Calculated properties

Compound & Space group & Case & Method & Result \\
\hline
Sr3Al2SnSi & Immm & random solid solution & DFT-r2SCAN & average nearest-neighbor distance d(Al–Sn) 2.72 Å; average nearest-neighbor distance d(Al–Si) 2.53 Å \\
AlP0.969N0.031 & F-43m & random solid solution & DFT-r2SCAN & average nearest-neighbor distance d(Al–P) 2.37 Å; average nearest-neighbor distance d(Al–N) 2.00 Å \\
Sc0.733Y0.267Se & Fm-3m & random alloy & DFT-r2SCAN & average nearest-neighbor distance d(Sc–Se) 2.75 Å; average nearest-neighbor distance d(Y–Se) 2.83 Å \\
GdV0.75Ti0.25O3 & Pnma & random solid solution & r2SCAN+U & average nearest-neighbor distance d(V–O) 2.04 Å; average nearest-neighbor distance d(Ti–O) 1.97 Å \\
Ti0.5Hf0.5 & P63/mmc & random solid solution & DFT-r2SCAN & average Ti–Ti nearest-neighbor distance 3.01 Å; average nearest-neighbor distance d(Ti–Hf) 3.04 Å; average Hf–Hf nearest-neighbor distance 3.08 Å \\